Calculated properties

r²SCAN+U predicts that monoclinic Tl2YNpCl8 (P2/m, no. 10) has a unit-cell volume of 405.7 Å³ and a number of formula units Z of 1.
r²SCAN+rVV10 gives monoclinic Cs2CeAcS4 (P2/m, no. 10) a cell volume (8 atoms) of 264.5 Å³.
r²SCAN+rVV10 gives monoclinic ScI2Cl (C2/m, no. 12) a cell volume of 567.7 Å³ and a number of atoms in the cell of 16.
GGA-PBEsol predicts that tetragonal Hf3ZrO8 (P-4m2, no. 115) has a unit cell volume of 130.4 Å³ and a number of formula units Z of 1.
r²SCAN gives tetragonal Fe5Ga2Si (P4/mmm, no. 123) a volume of the unit cell (Z = 1) of 97.04 Å³.
PET-OMat-S (machine-learned potential) predicts that cubic Pu4BiSb3 (Pm-3m, no. 221) has a unit cell volume (Z = 1) of 250.1 Å³ and a volume per atom of 31.27 Å³.
MEAM (force field) predicts that cubic MgLi2 (Fd-3m, no. 227) has a volume of the conventional unit cell of 494.4 Å³ and a number of atoms in the cell of 24.
PET-OMat-S (machine-learned potential) gives trigonal SrMgCu2As2 (P-3m1, no. 164) a cell volume V of 116.9 Å³ and a number of atoms in the cell of 6.